Within r2SCAN+rVV10, Ca2TlNaCl8 in P2/m is found to have an average electron effective mass of 1.40 mₑ. MnPO3F·2H2O in P-1 was studied in r2SCAN+U+rVV10, where its average electron effective mass equals 0.49 mₑ. BiInPd in F-43m was studied in DFT (r2SCAN), where its centre of gravity of the occupied Bi 6s states with respect to the Fermi energy equals -11.13 eV, its number of electrons in occupied 6p states per Bi atom equals 3.1 and its centre of gravity of the occupied Bi 6p states with respect to the Fermi energy equals -3.41 eV. Rh6RuCr in P4/mmm was studied in DFT (r2SCAN), where its mean atoms-in-molecules (AIM) basin volume for Cr equals 9.7 Å³, its mean atoms-in-molecules (AIM) basin volume for Ru equals 13.4 Å³ and its mean atoms-in-molecules (AIM) basin volume for Rh equals 14.3 Å³. Within r2SCAN+rVV10, tetragonal NbP(001) on a tetragonal MoSi2(001) substrate is found to have a shortest nearest-neighbor distance across the interface of 2.56 Å. La3SbAsN in P21/m was studied in r2SCAN+rVV10, where its enthalpy of formation equals -1.6 eV per atom. Within r2SCAN with HSE06 band edges, O vacancy in rock-salt CaO in Fm-3m (remark: further charges may be stable) is found to have an E_ZPL (electron capture, initial charge +2) of 3.19 eV, a mean phonon energy of the q → q − 1 electron-capture transition with q = +2 of 54 meV and a PL band maximum ħω_max for radiative capture of a CBM electron in charge state +2 of 2.41 eV. SnAgZr in F-43m was studied in hybrid DFT (HSE06), where its enthalpy of formation equals -0.1 eV per atom. Within hybrid DFT (HSE06), the (0001) surface of CaCO3 in P321 (outermost layer a half-occupied layer of Ca, subsurface CO3, from the bulk band edges) is found to have a surface electron affinity (EA) of -0.3 eV. Within r2SCAN+rVV10 shifted to the HSE06 gap, K2Po in Fm-3m is found to have a zero-frequency electronic refractive index of 1.98, a high-frequency dielectric constant ε∞ of 3.92, a refractive index at a wavelength of 589 nm of 2.18, an energy at which direct absorption first reaches 1 per micrometre of 2.41 eV, a theoretical onset energy in excess of the band gap Eg of 0.05 eV and an energy at which direct absorption first reaches 10 per micrometre of 3.15 eV. Within G0W0@r2SCAN, Mo3Ta in Immm is found to have an inelastic lifetime τ of 2 eV electrons in the G0W0 approximation of 18.1 fs, an inelastic mean free path of electrons at 2 eV from one-shot GW of 8.3 nm, an inelastic mean free path of electrons at 5 eV from one-shot GW of 1.2 nm, a τh at 2 eV (G₀W₀) of 9.1 fs and an inelastic mean free path (IMFP) of 2 eV holes from G₀W₀ of 4.0 nm. Within PET-OMAD-S (machine-learned potential), ordered Pd2Al1.5Ga1.5 in Pc is found to have a bulk elastic modulus of 126 GPa. Within DFT (r2SCAN), KPN2 in I-42d is found to have a basal-plane hole effective mass of 1.2 mₑ and a m*h,∥c of 0.89 mₑ. Within r2SCAN+rVV10, BiClF2 in Cmcm is found to have a main component Vzz of the EFG tensor at Bi of 7.64 ×10²¹ V/m², an EFG asymmetry (Bi) of 0.60, a magnitude of CQ(Bi) of 77.9 MHz, a highest nuclear quadrupole resonance frequency of bismuth of 12.6 MHz, a main component Vzz of the EFG tensor at Cl of -11.4 ×10²¹ V/m² and an EFG asymmetry (Cl) of 0.59. Within DFT (r2SCAN), EuAl2AmO6 in Imm2 is found to have an average volume per atom of 10 Å^3/atom. Within vdW-DF2, Ag3Y2LaMg3 in Amm2 is found to have an electronic density of states near the Fermi level (within about 0.2 eV) of 0.948 states/eV per atom. Within HISS+SOC, Al4NiPt2Cu in Cmmm is found to have an electronic density of states near the Fermi level (within about 0.2 eV) of 0.245 states/eV per atom. Ga2Rh5As in Pbam was studied in DFT (r2SCAN), where its number of electrons in occupied 4d states per Rh atom equals 8.3, its centre of gravity of the occupied Rh 4d states with respect to the Fermi energy equals -2.69 eV, its number of electrons in occupied 4s states per Ga atom equals 1.1, its centre of gravity of the occupied Ga 4s states with respect to the Fermi energy equals -7.51 eV, its number of electrons in occupied 4p states per Ga atom equals 2.0 and its centre of gravity of the occupied Ga 4p states with respect to the Fermi energy equals -4.09 eV. Within DFT (r2SCAN), Ba3B2N4 in P212121 is found to have a vibrational free energy at 50 K of 74 meV atom⁻¹, a vibrational free energy at 100 K of 71 meV atom⁻¹, a vibrational free energy at 200 K of 55 meV atom⁻¹, a vibrational free energy at 298 K of 31 meV atom⁻¹, a vibrational free energy at 600 K of -78 meV atom⁻¹ and a vibrational free energy at 1000 K of -275 meV atom⁻¹. Within DFT (r2SCAN), Ba3LaTa3O12 in R3m is found to have a no of 2.189 and a refractive index for light polarized along the c axis of 2.125. In experiments on Ba3LaTa3O12 (phase not stated), the refractive index is 2.021 (at 589 nm, least principal value) and the refractive index is 2.161 (at 589 nm, middle principal value). Within r2SCAN+rVV10 shifted to the HSE06 gap, ordered Ba0.5Ca0.5Te in R3m is found to have a refractive index for 589 nm light polarised normal to the c axis of 2.54 and a RI at 589 nm (along c) of 2.69. Within RPA+ on r2SCAN's orbitals, silicon diffusing interstitially in corundum Al2O3 (charge state 0) (remark: this method missed its lab check) is found to have a ΔEm for migration in the (0 0 1) plane of 2.11 eV. Within PET-OMAD-S+D3(BJ) (machine-learned potential), SnInAsSe in P3m1 (remark: without LO-TO splitting) is found to have a highest-frequency Γ mode without LO–TO splitting of 225 cm^-1. Within r2SCAN+rVV10, cubic NbIr3(100) on a monoclinic B4C(010) substrate is found to have a shortest nearest-neighbor distance across the interface of 2.08 Å.